compound, space group, theory, result
tetragonal Co2VGa, "P4/mmm, No. 123", r²SCAN, site moments (Co) 1.12 μB; site moments (V) 0.15 μB
CeScCl5, P21/m, r²SCAN+U, site moments (Ce) 1.19 μB; site moments (Sc) 0.38 μB
rhombohedral Rb3La3UTe8, "R-3m, No. 166", r²SCAN+rVV10, site moments (U) 2.16 μB
Y3Fe13B2, P6/mmm, r²SCAN, site moments (B) -0.20 μB
monoclinic NaNpO3, "Cc, No. 9", r²SCAN, site moments (Np) 1.75 μB
Sc2VGaC, P4/mmm, r²SCAN, site moments (V) 1.34 μB; site moments (Ga) -0.12 μB; site moments (C) -0.13 μB
monoclinic NaRuMo2O8, "C2/m, No. 12", r²SCAN+U, site moments (Ru) 0.63 μB
trigonal CsTlNpF6, "P312, No. 149", r²SCAN+U, site moments (Np) 2.58 μB
monoclinic FrAm(PO4)2, "C2/m, No. 12", r²SCAN, site moments (Am) 4.15 μB
tetragonal MgPtTaO6, "P42nm, No. 102", r²SCAN, site moments (Pt) 0.29 μB
rhombohedral Na3Tl3CoF8, "R-3m, No. 166", r²SCAN+U, site moments (Co) 2.65 μB
monoclinic Rb5Np2F12, "C2/m, No. 12", r²SCAN, site moments (Np) 3.03 μB
tetragonal Hf2MnFe5B2, "P4/mbm, No. 127", r²SCAN, site moments (Hf) -0.31 μB; site moments (Mn) 3.26 μB; site moments (B) -0.14 μB
tetragonal LaGdV2O8, "I-4m2, No. 119", r²SCAN, site moments (Gd) 6.90 μB
monoclinic Ni4IrPt3, "C2/m, No. 12", r²SCAN, site moments (Ir) 0.84 μB
GdTa7O19, P-6c2, r²SCAN, site moments (Gd) 6.90 μB